Compound; Space group; System; experimental value; Method; Remark; ΔEf [eV/atom]
C₇H₉NO₄S; P1̄, triclinic; -; -; r2SCAN+rVV10; -; -0.42
antifluorite sodium selenide; -; -; formation enthalpy -341.4 kJ/mol (298 K); PBE0; -; -1.19
Ti4Mo2Al3; C2/m; -; -; DFT (r2SCAN); -; -0.28
IrSbS; Pca2₁, orthorhombic; -; -; DFT (r2SCAN); -; -0.58
ZnLa₂Sb₄; P4̄m2, tetragonal; -; -; r2SCAN+rVV10; -; -0.95
ZnNi3S4; P-43m; -; -; WC; doubtful: it includes the strain energy of another functional's geometry; -0.29
AlSiS; R3̄m, rhombohedral; -; -; r2SCAN+rVV10; -; -0.68
Sr2MgAl3; Cm; -; -; AM05; -; -0.20
InTh5Te4; P2/m; no spin; -; r2SCAN+rVV10; -; -1.07
RuZrHf₂N₄; P6̄m2, hexagonal; -; -; PET-MAD-S 1.6 (machine-learned potential); -; -1.16
Ti4CuInN2; P-6m2; -; -; r2SCAN+D3(BJ)-ATM+SOC; -; -1.13
Sb₂GaP₂As; I4mm, tetragonal; -; -; hybrid DFT (HSE06); doubtful: it includes the strain energy of another functional's geometry; 0.10